DFT-HSE06 predicts that In2Ga2P3As in Cmm2 has a unit cell volume of 377.3 Å³, a number of atoms in the cell of 16 and a volume per atom of 23.58 Å³. DFT-HSE06 predicts that SrCu16Be7Ge7SiSe32 in P-42m has a unit cell volume (Z = 1) of 1347 Å³. DFT-r2SCAN gives β-cristobalite SiO2 in No. 122 a cell volume of 180.2 Å³ and a number of atoms in the cell of 12. DFT-PBEsol predicts that BiAlPAs in Cc has a unit cell volume of 386.9 Å³ and a number of formula units Z of 4. Stillinger-Weber (force field) predicts that Cd3Hg3S3TeSe2 in No. 157 has a volume of the unit cell of 327.3 Å³ and a number of formula units Z of 1. DFT-HSE06 predicts that ordered HfTa0.5Nb0.5Ge in No. 115 has a unit-cell volume of 109.3 Å³ and a number of atoms in the cell of 6. DFT-r2SCAN predicts that Ti2Nb4HgIn in No. 123 has a conventional cell volume of 147.2 Å³ and a number of formula units Z of 1. MACE-MPA-0 (machine-learned potential) predicts that Ca3Ag3PAs2 in No. 174 has a unit cell volume (9 atoms) of 192.5 Å³. vdW-DF-cx gives TaSi4C5 in P3m1 a volume of the unit cell (10 atoms) of 111.7 Å³. DFT-r2SCAN predicts that ordered Zr0.5Ti0.5Si in No. 31 has a cell volume V of 129.8 Å³ and a number of atoms in the cell of 8. MS2 gives TaWCN in No. 25 a conventional cell volume (Z = 1) of 42.04 Å³. DFT-PBE predicts that ScAl7N8 in Pm has a unit-cell volume of 177.6 Å³, a number of formula units Z of 1 and a volume per atom of 11.10 Å³.